Q: What does r2SCAN give for 3R-MoS2 (R3m)?
A: The Fröhlich α for holes is 0.0090 and the dimensionless Fröhlich coupling strength for conduction electrons is 0.0086.